compound & symmetry & functional & result \\
\hline
HfMg$_2$GeO$_6$ & Cm & DFT (PBE) & cell volume V 230.4 Å³; number of formula units Z 2; volume per atom 11.52 Å³ \\
SnCd$_2$Ag$_2$Au$_4$ & C2/m & HSE06 hybrid DFT & cell volume 349.7 Å³; number of formula units Z 2 \\
Al$_6$Co & I4/mmm & SevenNet-l3i5 (machine-learned potential) & cell volume V 212.9 Å³; number of formula units Z 2 \\
WLaN$_2$ & P4/mmm & PET-OMat-S (machine-learned potential) & volume of the unit cell (4 atoms) 57.95 Å³ \\
Mn$_7$Cs$_2$As$_4$Te$_2$ & Fmm2 & r²SCAN+rVV10 & volume of the unit cell (Z = 4) 1545 Å³ \\
NaSbSe$_2$ & R$\bar{3}$m & DFT (PBEsol) & unit-cell volume (hexagonal axes) 304.0 Å³; number of formula units Z 3 \\
C7H8S2 & P1 & r²SCAN+D4 & cell volume 189.9 Å³; number of formula units Z 1; volume per atom 11.17 Å³ \\
Li$_3$Cu$_2$Au$_4$ & C2/m & HSE06 hybrid DFT & unit cell volume 270.1 Å³; number of formula units Z 2 \\
SnGeSb$_4$Se$_8$ & Cm & DFT (PBEsol) & unit cell volume 752.2 Å³; number of formula units Z 2 \\
Zn$_3$CdSe$_2$Te$_2$ & R3m & SCAN+rVV10 & unit cell volume (hexagonal axes) 637.1 Å³; number of formula units Z 3; volume per atom 26.55 Å³ \\
Nb$_2$MoSi$_2$ & P4/mbm & HISS & cell volume V (10 atoms) 149.9 Å³ \\
Nb$_2$YC$_3$ & C2/m & r2SCAN meta-GGA & cell volume 300.2 Å³; number of atoms in the cell 24 \\